Simulation summary

Calculations on Ra3EuTa2O9 [P-3m1] with r²SCAN yield a number of electrons in occupied 5d states per Eu atom of 1.0, a normalized first moment of the occupied Eu 5d projected density of states about E_F of -5.87 eV, a number of electrons in occupied 4f states per Eu atom of 6.8, a number of electrons in occupied 5d states per Ta atom of 2.4 and a normalized first moment of the occupied Ta 5d projected density of states about E_F of -6.77 eV.
Calculations on Ba3RhAu2 [Pnma] with r²SCAN yield a number of electrons in occupied 5p states per Ba atom of 6.0, a normalized first moment of the occupied Ba 5p projected density of states about E_F of -14.07 eV, a number of electrons in occupied 4d states per Rh atom of 9.0, a normalized first moment of the occupied Rh 4d projected density of states about E_F of -1.47 eV, a number of electrons in occupied 5d states per Au atom of 9.8 and a normalized first moment of the occupied Au 5d projected density of states about E_F of -4.53 eV.
Calculations on ScWTcOs [F-43m] with r²SCAN yield a number of electrons in occupied 5d states per Os atom of 7.0 and a normalized first moment of the occupied Os 5d projected density of states about E_F of -3.34 eV.